Formula & Functional & Volume of the conventional unit cell [Å³] & Number of formula units Z & Volume per atom [Å³] \\
\hline
A15 trimolybdenum silicide & LDA & 112.5 & 2 & 14.06 \\